Calculations on orthorhombic Ho3GaS6 (space group Cmc21, orthorhombic) with r2SCAN yield a phonon entropy at 50 K of 33 J/(mol K), a phonon entropy at 100 K of 102 J/(mol K), a phonon entropy at 200 K of 223 J/(mol K), a phonon entropy at 298 K of 310 J/(mol K), a phonon entropy at 600 K of 476 J/(mol K) and a phonon entropy at 1000 K of 602 J/(mol K).
Calculations on monoclinic Ag2PbO2 (space group C2/c, monoclinic) with r2SCAN yield a phonon entropy at 50 K of 35.0 J/(mol K), a phonon entropy at 100 K of 77.0 J/(mol K), a phonon entropy at 200 K of 136.0 J/(mol K), a phonon entropy at 298 K of 177.5 J/(mol K), a phonon entropy at 600 K of 259.0 J/(mol K) and a phonon entropy at 1000 K of 321.0 J/(mol K).
Calculations on monoclinic BaCO3 (space group C2/c, monoclinic) with r2SCAN yield a phonon entropy at 50 K of 14.5 J/(mol K), a phonon entropy at 100 K of 42.5 J/(mol K), a phonon entropy at 200 K of 85.5 J/(mol K), a phonon entropy at 298 K of 116.5 J/(mol K), a phonon entropy at 600 K of 182.0 J/(mol K) and a phonon entropy at 1000 K of 239.0 J/(mol K). Experiment gives BaCO3 (witherite, Pnma) a standard entropy of 112.1 J/(mol K) (298.15 K).
Calculations on baddeleyite-type TiO2 (space group P21/c) with r2SCAN yield a phonon entropy at 50 K of 0.9 J/(mol K), a phonon entropy at 100 K of 6.3 J/(mol K), a phonon entropy at 200 K of 24.6 J/(mol K), a phonon entropy at 298 K of 43.2 J/(mol K), a phonon entropy at 600 K of 86.4 J/(mol K) and a phonon entropy at 1000 K of 122.4 J/(mol K). Experiment gives TiO2 (tetragonal (γ)) a standard entropy of 50 J/(mol K) (298 K).
Calculations on monoclinic ordered GeSe0.5S1.5 (space group Cm, monoclinic) with r2SCAN+rVV10 yield a phonon entropy at 50 K of 16.5 J/(mol K), a phonon entropy at 100 K of 38.1 J/(mol K), a phonon entropy at 200 K of 72.6 J/(mol K), a phonon entropy at 298 K of 97.8 J/(mol K), a phonon entropy at 600 K of 147.0 J/(mol K) and a phonon entropy at 1000 K of 184.5 J/(mol K).
Calculations on Y3AuO6 (space group P-1) with r2SCAN yield a phonon entropy at 50 K of 14 J/(mol K), a phonon entropy at 100 K of 52 J/(mol K), a phonon entropy at 200 K of 136 J/(mol K), a phonon entropy at 298 K of 208 J/(mol K), a phonon entropy at 600 K of 362 J/(mol K) and a phonon entropy at 1000 K of 484 J/(mol K).
With r2SCAN+rVV10, we obtain for monoclinic BiSe2 (space group C2/m, monoclinic) a phonon entropy at 50 K of 26.7 J/(mol K), a phonon entropy at 100 K of 60.9 J/(mol K), a phonon entropy at 200 K of 106.2 J/(mol K), a phonon entropy at 298 K of 135.0 J/(mol K), a phonon entropy at 600 K of 186.3 J/(mol K) and a phonon entropy at 1000 K of 224.4 J/(mol K).
With r2SCAN, we obtain for monoclinic BeP2 (space group C2/c, monoclinic) a phonon entropy at 50 K of 1.2 J/(mol K), a phonon entropy at 100 K of 7.8 J/(mol K), a phonon entropy at 200 K of 27.3 J/(mol K), a phonon entropy at 298 K of 46.5 J/(mol K), a phonon entropy at 600 K of 90.3 J/(mol K) and a phonon entropy at 1000 K of 126.3 J/(mol K).
With r2SCAN, we obtain for monoclinic Na2MgGeO4 (space group Pc, monoclinic) a phonon entropy at 50 K of 9.6 J/(mol K), a phonon entropy at 100 K of 38.4 J/(mol K), a phonon entropy at 200 K of 103.2 J/(mol K), a phonon entropy at 298 K of 158.4 J/(mol K), a phonon entropy at 600 K of 277.6 J/(mol K) and a phonon entropy at 1000 K of 374.4 J/(mol K).
With r2SCAN, we obtain for wurtz-stannite Cu2HgSiS4 a phonon entropy at 50 K of 39.2 J/(mol K), a phonon entropy at 100 K of 94.4 J/(mol K), a phonon entropy at 200 K of 186.4 J/(mol K), a phonon entropy at 298 K of 253.6 J/(mol K), a phonon entropy at 600 K of 384.0 J/(mol K) and a phonon entropy at 1000 K of 484.0 J/(mol K).
Calculations on tetragonal AgCd2GaO4 (space group I-42m, tetragonal) with r2SCAN yield a phonon entropy at 50 K of 42.4 J/(mol K), a phonon entropy at 100 K of 93.6 J/(mol K), a phonon entropy at 200 K of 174.4 J/(mol K), a phonon entropy at 298 K of 235.2 J/(mol K), a phonon entropy at 600 K of 360.8 J/(mol K) and a phonon entropy at 1000 K of 459.2 J/(mol K).
With r2SCAN, we obtain for monoclinic LaAsO3 (space group P21/m, monoclinic) a phonon entropy at 50 K of 10.5 J/(mol K), a phonon entropy at 100 K of 35.5 J/(mol K), a phonon entropy at 200 K of 82.0 J/(mol K), a phonon entropy at 298 K of 119.0 J/(mol K), a phonon entropy at 600 K of 195.5 J/(mol K) and a phonon entropy at 1000 K of 256.5 J/(mol K).
With r2SCAN+rVV10, we obtain for Rb2ZrAs2S6 (space group P-3) a phonon entropy at 50 K of 64 J/(mol K), a phonon entropy at 100 K of 155 J/(mol K), a phonon entropy at 200 K of 296 J/(mol K), a phonon entropy at 298 K of 393 J/(mol K), a phonon entropy at 600 K of 576 J/(mol K) and a phonon entropy at 1000 K of 715 J/(mol K).
With r2SCAN, we obtain for HfMo2 (space group Fd-3m) a phonon entropy at 50 K of 7.8 J/(mol K), a phonon entropy at 100 K of 30.9 J/(mol K), a phonon entropy at 200 K of 70.8 J/(mol K), a phonon entropy at 298 K of 98.1 J/(mol K), a phonon entropy at 600 K of 148.8 J/(mol K) and a phonon entropy at 1000 K of 186.6 J/(mol K).
With r2SCAN, we obtain for orthorhombic YScS3 (space group Pnma, orthorhombic) a phonon entropy at 50 K of 12.0 J/(mol K), a phonon entropy at 100 K of 42.0 J/(mol K), a phonon entropy at 200 K of 100.5 J/(mol K), a phonon entropy at 298 K of 143.5 J/(mol K), a phonon entropy at 600 K of 226.5 J/(mol K) and a phonon entropy at 1000 K of 289.0 J/(mol K).
With r2SCAN+U, we obtain for triclinic FeAsO4 (space group P-1, triclinic) a phonon entropy at 50 K of 8.4 J/(mol K), a phonon entropy at 100 K of 28.8 J/(mol K), a phonon entropy at 200 K of 73.2 J/(mol K), a phonon entropy at 298 K of 111.6 J/(mol K), a phonon entropy at 600 K of 197.4 J/(mol K) and a phonon entropy at 1000 K of 268.8 J/(mol K). In experiments on FeAsO4 (phase not stated), the standard entropy is 161.54 J/(mol K) (298 K).
Calculations on rhombohedral ordered Hg0.2Cd0.8S (space group R3m, rhombohedral) with r2SCAN+rVV10 yield a phonon entropy at 50 K of 16.8 J/(mol K), a phonon entropy at 100 K of 33.4 J/(mol K), a phonon entropy at 200 K of 59.4 J/(mol K), a phonon entropy at 298 K of 77.2 J/(mol K), a phonon entropy at 600 K of 110.6 J/(mol K) and a phonon entropy at 1000 K of 135.8 J/(mol K).
With r2SCAN, we obtain for cubic Ca6HfS8 (space group Fm-3m, cubic) a phonon entropy at 50 K of 27 J/(mol K), a phonon entropy at 100 K of 114 J/(mol K), a phonon entropy at 200 K of 292 J/(mol K), a phonon entropy at 298 K of 424 J/(mol K), a phonon entropy at 600 K of 674 J/(mol K) and a phonon entropy at 1000 K of 862 J/(mol K).
With r2SCAN, we obtain for monoclinic LaCuSe2 (space group P21/c, monoclinic) a phonon entropy at 50 K of 22.4 J/(mol K), a phonon entropy at 100 K of 64.4 J/(mol K), a phonon entropy at 200 K of 124.4 J/(mol K), a phonon entropy at 298 K of 162.4 J/(mol K), a phonon entropy at 600 K of 230.8 J/(mol K) and a phonon entropy at 1000 K of 281.6 J/(mol K).
Calculations on tetragonal Cu2FeGeS4 (space group I-42m, tetragonal) with r2SCAN yield a phonon entropy at 50 K of 24.0 J/(mol K), a phonon entropy at 100 K of 75.2 J/(mol K), a phonon entropy at 200 K of 167.2 J/(mol K), a phonon entropy at 298 K of 235.2 J/(mol K), a phonon entropy at 600 K of 367.2 J/(mol K) and a phonon entropy at 1000 K of 467.2 J/(mol K).
Calculations on mayenite electride (Ca6Al7O16) with r2SCAN yield a phonon entropy at 50 K of 17 J/(mol K), a phonon entropy at 100 K of 99 J/(mol K), a phonon entropy at 200 K of 310 J/(mol K), a phonon entropy at 298 K of 496 J/(mol K), a phonon entropy at 600 K of 914 J/(mol K) and a phonon entropy at 1000 K of 1262 J/(mol K).
Calculations on cubic U4FeGa12 (space group Im-3m, cubic) with r2SCAN yield a phonon entropy at 50 K of 66 J/(mol K), a phonon entropy at 100 K of 226 J/(mol K), a phonon entropy at 200 K of 471 J/(mol K), a phonon entropy at 298 K of 631 J/(mol K), a phonon entropy at 600 K of 920 J/(mol K) and a phonon entropy at 1000 K of 1136 J/(mol K).
Calculations on CuHg2AlS4 (space group I-4) with r2SCAN yield a phonon entropy at 50 K of 56.0 J/(mol K), a phonon entropy at 100 K of 116.0 J/(mol K), a phonon entropy at 200 K of 212.8 J/(mol K), a phonon entropy at 298 K of 281.6 J/(mol K), a phonon entropy at 600 K of 413.6 J/(mol K) and a phonon entropy at 1000 K of 514.4 J/(mol K).
With r2SCAN, we obtain for LaY3O6 (space group Ia-3) a phonon entropy at 50 K of 12 J/(mol K), a phonon entropy at 100 K of 50 J/(mol K), a phonon entropy at 200 K of 140 J/(mol K), a phonon entropy at 298 K of 215 J/(mol K), a phonon entropy at 600 K of 372 J/(mol K) and a phonon entropy at 1000 K of 495 J/(mol K).
With r2SCAN, we obtain for monoclinic LuNbO4 (space group P2/c, monoclinic) a phonon entropy at 50 K of 7.2 J/(mol K), a phonon entropy at 100 K of 28.8 J/(mol K), a phonon entropy at 200 K of 76.2 J/(mol K), a phonon entropy at 298 K of 117.0 J/(mol K), a phonon entropy at 600 K of 205.8 J/(mol K) and a phonon entropy at 1000 K of 278.4 J/(mol K).
With r2SCAN, we obtain for cubic V3Sn (space group Pm-3n, cubic) a phonon entropy at 50 K of 6.8 J/(mol K), a phonon entropy at 100 K of 30.4 J/(mol K), a phonon entropy at 200 K of 79.2 J/(mol K), a phonon entropy at 298 K of 114.4 J/(mol K), a phonon entropy at 600 K of 181.6 J/(mol K) and a phonon entropy at 1000 K of 231.6 J/(mol K). When V3Sn (Pm-3n) is measured, the standard entropy is 124.7 J/(mol K) (cubic, 298 K).
With r2SCAN+rVV10, we obtain for matlockite-type BaIF a phonon entropy at 50 K of 21.6 J/(mol K), a phonon entropy at 100 K of 53.1 J/(mol K), a phonon entropy at 200 K of 96.9 J/(mol K), a phonon entropy at 298 K of 125.1 J/(mol K), a phonon entropy at 600 K of 176.1 J/(mol K) and a phonon entropy at 1000 K of 214.2 J/(mol K).
With r2SCAN+rVV10, we obtain for MnZrSe4 (space group C2/m) a phonon entropy at 50 K of 28.2 J/(mol K), a phonon entropy at 100 K of 81.6 J/(mol K), a phonon entropy at 200 K of 165.0 J/(mol K), a phonon entropy at 298 K of 220.8 J/(mol K), a phonon entropy at 600 K of 322.8 J/(mol K) and a phonon entropy at 1000 K of 398.4 J/(mol K).
With r2SCAN+rVV10, we obtain for trigonal CdPtCl6 (space group P-31c, trigonal) a phonon entropy at 50 K of 42.4 J/(mol K), a phonon entropy at 100 K of 102.4 J/(mol K), a phonon entropy at 200 K of 202.4 J/(mol K), a phonon entropy at 298 K of 272.8 J/(mol K), a phonon entropy at 600 K of 406.4 J/(mol K) and a phonon entropy at 1000 K of 507.2 J/(mol K).
With r2SCAN, we obtain for Co2N (space group Pnnm) a phonon entropy at 50 K of 3.9 J/(mol K), a phonon entropy at 100 K of 17.4 J/(mol K), a phonon entropy at 200 K of 45.9 J/(mol K), a phonon entropy at 298 K of 68.7 J/(mol K), a phonon entropy at 600 K of 115.5 J/(mol K) and a phonon entropy at 1000 K of 152.7 J/(mol K).
With r2SCAN+rVV10, we obtain for orthorhombic Cs2Se3 (space group Cmc21, orthorhombic) a phonon entropy at 50 K of 63.0 J/(mol K), a phonon entropy at 100 K of 127.0 J/(mol K), a phonon entropy at 200 K of 205.0 J/(mol K), a phonon entropy at 298 K of 253.0 J/(mol K), a phonon entropy at 600 K of 339.0 J/(mol K) and a phonon entropy at 1000 K of 402.5 J/(mol K).
Calculations on triclinic Er2Cu(SO4)2(TeO3)2 (space group P-1, triclinic) with r2SCAN yield a phonon entropy at 50 K of 36 J/(mol K), a phonon entropy at 100 K of 122 J/(mol K), a phonon entropy at 200 K of 286 J/(mol K), a phonon entropy at 298 K of 418 J/(mol K), a phonon entropy at 600 K of 714 J/(mol K) and a phonon entropy at 1000 K of 962 J/(mol K).